First-principles data

At the r²SCAN level, the Ir₂Al₅ (0001) surface [P6₃/mmc] (terminated by 3 Al, with Ir₄Al₃ beneath) shows a work function Φ of 3.87 eV.

According to r²SCAN, Ca₂MnIr₄Ge₃ [P4̄m2] has a modulus of rigidity of 50.8 GPa, a Young's modulus of elasticity of 136 GPa, a lateral contraction ratio ν of 0.34, a ρ of 10.4 g cm⁻³, an inverse volume compressibility of 145 GPa and an AU of 0.15.

At the r2SCAN with HSE06 band edges level, antisite fluorine on the oxygen sublattice in KBOF₂ [P2₁/c] (atomic position 4e: 0.2, 0.14, 0.3) shows a ZPL for capture of a valence-band hole (initial charge state -1) of 5.52 eV.

At the r²SCAN level, vacancy-assisted diffusion of substitutional copper on niobium sites in niobium (Nb) shows a 3D migration energy barrier Em of 1.05 eV, a highest saddle-point energy for solute jumps of 1.05 eV, an activation energy of the diffusion coefficient of 3.53 eV, a vacancy formation energy (VFE) of 2.82 eV and a solute-vacancy binding energy (positive = attractive) of 0.34 eV.

According to PBEsol, LaZnAl [P4/nmm] has an electronic density of states near the Fermi level (within about 0.4 eV) of 0.838 states/eV per atom.

According to r²SCAN, Y2Ni3IrGa4 [P-4m2] has a resistivity × MFP, worst axis of 20.3 ×10⁻¹⁶ Ω m².

According to r²SCAN, Sr₂PdPt₄Ge₃ [P4̄m2] has a principal component of the electric field gradient at the strontium site of 1.75 ×10²¹ V/m², a ηQ(Sr) of 0.28, an absolute value of the nuclear quadrupole coupling constant of strontium of 12.9 MHz, a max. NQR freq. (Sr) of 2.13 MHz, a principal component of the electric field gradient at the palladium site of -1.16 ×10²¹ V/m² and a ηQ(Pd) of 0.00.

According to PET-OMAD-S (machine-learned potential), Zr₄RhGe [I422] has an atomic volume of 19.2 Å3/atom.

At the r²SCAN level, LaAu₃F₁₂ [R3̄c] shows an electron effective mass m* of 8.90 m_0.

According to r2SCAN and r2SCAN+rVV10, CdZnTe₂ [I4̄2d] has an ion-clamped dielectric constant of 7.71, an ionic dielectric constant of 2.80, a refractive index of 2.78, an optical birefringence of 0.020, a reflectance in the transparent region below the gap of 0.221 and an electronic dipole polarizability of 20.6 Å³ per formula unit.

At the r²SCAN level, Zr₃NiAl₃Ge₂ [P6̄2m] shows a D(EF) of 0.49 per eV per atom.

At the r2SCAN shifted to the HSE06 gap level, K₂BiNpO₆ [Fm3̄m] shows a long-wavelength refractive index of 2.31, an ion-clamped dielectric constant of 5.33, a 589 nm refractive index of 2.47, a direct absorption onset at α = 1 μm⁻¹ of 3.07 eV, a calculated absorption edge offset above Eg of 1.01 eV and a direct absorption onset at α = 10 μm⁻¹ of 3.85 eV.

According to r²SCAN, VNi₃Se₄ [P4̄3m] has a calculated VBM–CBM gap of 0.00 eV.

According to r2SCAN+rVV10, C₁₇H₂₂O₅S [P1] has a calculated VBM–CBM gap of 3.56 eV.

At the r²SCAN level, Ti₁₀CuSn₆ [P3̄1m] shows a Ti 3d partial density of states at the Fermi level per eV per Ti atom of 1.03, a Cu 3d partial density of states at the Fermi level per eV per Cu atom of 0.11, a Sn 5s partial density of states at the Fermi level per eV per Sn atom of 0.006 and a Sn 5p partial density of states at the Fermi level per eV per Sn atom of 0.079.

At the r2SCAN+U and HSE06 level, CrZrTaO₆ [P4₂nm] shows a static k value of 26.7.